DFT results

[DFT-HSE06] Al1 N1 in Fm3̄m, Al-on-N antisite (remark: further charges may be stable): (0/+) charge transition level above the VBM = 3.21 eV, (0/+) charge transition level below the CBM = 2.85 eV, (-/0) charge transition level above the VBM = 3.41 eV, (-/0) charge transition level below the CBM = 2.65 eV, (2-/-) charge transition level above the VBM = 3.87 eV, (2-/-) charge transition level below the CBM = 2.19 eV